{"formula": "CsCo2AsBr8", "sg": "R-3", "xc": "r2SCAN+U+rVV10 shifted to the HSE06 gap", "n(E ⊥ c) at 589 nm": 2.24, "nc(589 nm)": 2.26}
{"formula": "NaCeNiF6", "sg": "P-31c", "xc": "hybrid DFT (HSE06)", "calculated minimum direct energy gap [eV]": 4.40}
{"formula": "Zr2TiSn2Se10", "sg": "P3m1", "xc": "MVS", "remark": "doubtful", "electron band mass [m_e]": 1.13}
{"formula": "BaLuO6I", "sg": "P312", "case": "+3% biaxial strain in the (0001) plane, other dimensions held", "xc": "DFT (r2SCAN)", "softest optical mode frequency at q = 0 (negative if unstable) [cm^-1]": 79.96}
{"formula": "VN(100)/BaZnF4(010) junction", "xc": "r2SCAN+rVV10", "shortest interatomic distance across the interface [Å]": 2.21, "interfacial dipole shift [eV]": 0.89}
{"formula": "CdSb4O9", "sg": "P2/c", "xc": "DFT (r2SCAN)", "shear modulus [GPa]": 44, "tensile modulus [GPa]": 114}
{"formula": "Mg5Nb3O12", "sg": "R3c", "case": "(21-31) slab", "xc": "DFT (PBEsol)", "surface energy [J/m^2]": 1.37}
{"formula": "Ti2AlN(0001)/BiTaO4(100) junction", "xc": "r2SCAN+rVV10", "remark": "this method failed a lab check: work of separation", "ideal work of separation (W_sep) [J/m^2]": 4.39}
{"formula": "RbCrF5", "sg": "Pmc21", "xc": "r2SCAN+U", "⟨V_Bader⟩(Rb) [Å³]": 25.5, "⟨V_Bader⟩(Cr) [Å³]": 6.5, "⟨V_Bader⟩(F) [Å³]": 15.0}
{"formula": "SiGe(110) on CuAlSe2(110)", "xc": "r2SCAN+rVV10 with HSE06 band edges", "remark": "not checked against measurements", "valence band lineup (film measured from the substrate) [eV]": 1.20}
{"formula": "Er2OBr3", "sg": "C2/m", "xc": "r2SCAN+rVV10", "me*[010] [m_e]": 0.94, "me* (2° from [100]) [m_e]": 0.95, "electron effective mass at 2° from c* [m_e]": 8.0}
{"formula": "ZrReSn2S8", "sg": "C2/m", "xc": "GAM", "enthalpy of formation [eV per atom]": -0.31}
{"formula": "VNi4P16", "sg": "C2/c", "case": "(10-1) slab, P termination above Ni and 3 P", "xc": "DFT (r2SCAN)", "electron work function [eV]": 5.08}
{"formula": "amorphous Si3N4", "case": "interstitial H", "xc": "hybrid DFT (HSE06)", "remark": "this method missed its lab check in oxides; a learned potential made the glass; only 3 of 12 sites gave a value", "SD of vertical charge transition level from E_VBM across defect sites (q: 0 → -1) [eV]": 0.85}
{"formula": "Rh4CuZn3", "sg": "I4/mmm", "xc": "DFT (r2SCAN)", "shear modulus [GPa]": 74.5, "tensile modulus [GPa]": 199, "lateral contraction ratio ν": 0.33, "density [g/cm³]": 10.6, "hydrostatic bulk modulus [GPa]": 198, "universal anisotropy index A^U": 1.7}
{"formula": "BaSrSn2Se4", "sg": "P2/m", "case": "bismuth on the selenium site (next to 1 Ba, 3 Sn and 2 Sr), 1 in 16", "xc": "hybrid DFT (HSE06)", "calculated largest energy gap near the Fermi level [eV]": 0.914, "calculated energy gap between occupied and unoccupied states [eV]": 0.000}